Task: estimate the r²SCAN+rVV10 with HSE06 band edges result for SiH on WSi2N4.
Answer: CBO (SiH − WSi2N4) 0.276 eV

Q: What does r²SCAN+rVV10 give for SnK2AsH in P2_1/m, No. 11?
A: The zz component of the Sn electric-field-gradient tensor in its principal axis system is -18.3 ×10²¹ V/m², the η of the EFG at Sn is 0.18, the zz component of the As electric-field-gradient tensor in its principal axis system is -20.6 ×10²¹ V/m², the η of the EFG at As is 0.36, the unsigned quadrupole coupling constant (QCC) of As is 155 MHz and the frequency of the uppermost As NQR line is 79.2 MHz.

Q: What does HSE06 hybrid DFT give for Cu2Li2TeO6 in C2/m, No. 12?
A: The high-frequency dielectric constant ε_∞ is 3.60, the refractive index n is 1.90, the birefringence is 0.378, the sub-bandgap reflectance is 0.096 and the optical polarizability is 13.1 Å³ per formula unit.

Task: estimate the r2SCAN meta-GGA result for NiY4Se2S in P2/m, No. 10.
Answer: net magnetization 0.0 μB per atom

Q: What does r²SCAN+rVV10 give for glassy silicon calcium oxynitride (Si0.79Ca0.21O0.971N0.546) (remark: a learned potential made the glass)?
A: The vibrational specific heat (harmonic, T = 500 K) is 0.932 J/(g K) and the vibrational specific heat (harmonic, T = 600 K) is 0.991 J/(g K).

Q: What does r2SCAN meta-GGA give for AgMg5 in P-62m, No. 189?
A: The computed bandgap energy is 0.0 eV.

Q: What does r2SCAN meta-GGA give for Rh2CoZr6 in Amm2, No. 38?
A: The Zr 4d partial density of states at the Fermi level per eV per Zr atom is 0.85, the Co 3d partial density of states at the Fermi level per eV per Co atom is 0.49 and the Rh 4d partial density of states at the Fermi level per eV per Rh atom is 0.36.

Q: What does r²SCAN+rVV10 with HSE06 band edges give for I41/amd TiO2(101) on Cmcm Ta3N5(001)?
A: The VBO (TiO2 − Ta3N5) is -1.58 eV and the CBO (TiO2 − Ta3N5) is -0.222 eV.

Task: estimate the r2SCAN meta-GGA result for RbMgBO3 in P213.
Answer: ρ 3.36 g/cc, signed distance to the hull of all other phases (positive above) -1 meV atom⁻¹ and crystal binding energy relative to isolated atoms 5.48 eV/atom

Task: estimate the r2SCAN meta-GGA result for PdCaSr2 in Pnma, No. 62.
Answer: Ca–Pd nearest-neighbor distance 2.90 Å and Sr–Pd nearest-neighbor distance 3.19 Å

Task: estimate the DFT (PBEsol) result for Ru2Ta3CN4 in P3m1, No. 156 (remark: without LO-TO splitting).
Answer: maximum zone-center phonon frequency (no LO-TO splitting) 647 cm^-1

Task: estimate the r2SCAN meta-GGA result for MgO in Ibam, No. 72 (at 300 K).
Answer: κ-weighted median phonon group velocity for transport along the least conductive direction 3.7 km/s and κ-weighted median phonon lifetime for transport along the least conductive direction 27 ps

Q: What does r2SCAN meta-GGA give for HfIr2Si in Cmcm, No. 63?
A: The Ir 5d partial density of states at the Fermi level per eV per Ir atom is 0.70, the Hf 5d partial density of states at the Fermi level per eV per Hf atom is 0.46 and the Si 3p partial density of states at the Fermi level per eV per Si atom is 0.20.

Task: estimate the r2SCAN meta-GGA result for Fe5Co3 in I4/mmm.
Answer: ΔH_f -0.2 eV/atom

Task: estimate the r2SCAN meta-GGA result for VCa2N3 in C2/c, No. 15.
Answer: vibrational free energy at 50 K 69 meV atom⁻¹, vibrational free energy at 100 K 67 meV atom⁻¹, vibrational free energy at 200 K 59 meV atom⁻¹, vibrational free energy at 298 K 43 meV atom⁻¹, vibrational free energy at 600 K -42 meV atom⁻¹ and vibrational free energy at 1000 K -209 meV atom⁻¹

Task: estimate the DFT (PBEsol) result for Pd2ZrLaSb2 in P-3m1, No. 164.
Answer: lowest zone-center optical phonon frequency (negative if imaginary) 52.44 cm^-1

Task: estimate the r2SCAN meta-GGA result for Al4Ga2PtY in P4/mmm, No. 123.
Answer: 450 nm reflectance 51 %, 550 nm reflectance 53 %, 633 nm reflectance 56 % and 650 nm reflectance 56 %

Q: What does HSE06+D3(BJ) give for Sn3S5Se in P31m, No. 157?
A: The ΔH_f is -0.6 eV/atom.

Q: What does HSE06 hybrid DFT give for Ca2CoAlO6 in C2/m (on the lattice of Ca2IrAlO6)?
A: The net magnetization is 0.2 μB per atom.

Q: What does r²SCAN+U+rVV10 give for Cr2XeF10 in P-1, No. 2?
A: The rigidity modulus is 12.3 GPa, the E-modulus is 31.3 GPa, the ν is 0.27, the ρ is 3.75 g/cc, the bulk modulus of elasticity is 21.1 GPa and the elastic anisotropy (universal index) is 0.94.

Q: What does r²SCAN+rVV10 give for C11H10N2O in Cc, No. 9?
A: The C–H nearest-neighbor distance is 1.08 Å, the C–O nearest-neighbor distance is 1.23 Å, the C–N nearest-neighbor distance is 1.38 Å, the C–C nearest-neighbor distance is 1.39 Å and the N–N nearest-neighbor distance is 1.42 Å.

Q: What does r2SCAN meta-GGA give for Co2PtS4 in Fd-3m?
A: The Co 3d partial density of states at the Fermi level per eV per Co atom is 0.55, the Pt 5d partial density of states at the Fermi level per eV per Pt atom is 0.63 and the S 3p partial density of states at the Fermi level per eV per S atom is 0.31.

Task: estimate the r²SCAN+rVV10 result for ordered PtTe0.5Se1.5 in C2/m, No. 12.
Answer: energy above the hull (EAH) 34 meV atom⁻¹, crystal binding energy relative to isolated atoms 4.21 eV/atom, ρ 8.62 g/cc and E_form (SOC) -0.393 eV/atom

Q: What does HSE06+D3 give for C3H12GaN in R3m, No. 160 (at 2 GPa)?
A: The lowest zone-center optical phonon frequency (negative if imaginary) is -138.2 cm^-1.

Q: What does r2SCAN meta-GGA give for AgPdSrSi2 in I-4m2, No. 119?
A: The C_abs/V of a small sphere in water (400–700 nm) is 28 μm²/μm³ and the C_abs/V of a small sphere in water (700–1350 nm) is 7.6 μm²/μm³.

Q: What does DFT (PBEsol) give for C8O4S2 in Pnnm, No. 58 (remark: doubtful: it includes the strain energy of another functional's geometry)?
A: The ΔH_f is -0.1 eV/atom.

Q: What does HSE06 hybrid DFT give for SrLa2S2F4 in I4/mmm (-0.5% biaxial strain in the (001) plane)?
A: The mean atomic volume is 18 Å^3/atom.

Q: What does r2SCAN meta-GGA give for Ni3Pt2 in P21/m?
A: The Ni–Ni nearest-neighbor distance is 2.42 Å, the Ni–Pt nearest-neighbor distance is 2.53 Å and the Pt–Pt nearest-neighbor distance is 2.62 Å.

Task: estimate the r²SCAN+rVV10 with HSE06 band edges result for NdPO4(011) [P2_1/c] on top of CsS(011) [Immm] (remark: 4f levels left out).
Answer: VBO (NdPO4 − CsS) -3.86 eV and CBO (NdPO4 − CsS) 0.95 eV

Q: What does r2SCAN meta-GGA give for N on O's site next to Si on Hf's site in HfSiO4 in I41/amd?
A: The (3+/+) thermodynamic transition level above the valence band edge is 1.06 eV, the (+/0) thermodynamic transition level above the valence band edge is 1.36 eV, the (0/-) thermodynamic transition level above the valence band edge is 1.74 eV, the (-/2-) thermodynamic transition level above the valence band edge is 4.62 eV and the (2-/3-) thermodynamic transition level above the valence band edge is 5.54 eV.

Q: What does r2SCAN meta-GGA give for Be2Nd2SiO7 in P-42_1m, No. 113 (remark: signs depend on the cell's orientation)?
A: The ionic contribution to the electro-optic coefficient r41 is -0.23 pm/V and the ionic contribution to the electro-optic coefficient r63 is -0.16 pm/V.

Task: estimate the r2SCAN meta-GGA result for Mg2BaSb2 in I4/mmm, No. 139 (remark: without LO-TO splitting).
Answer: maximum zone-center phonon frequency (no LO-TO splitting) 268 cm^-1